Q: What does r2SCAN+U give for a configurationally random alloy of MnxMg1−xV2O6 (x = 0.214) [No. 12]?
A: The net spin magnetic moment per atom is 0.12 μ_B/atom.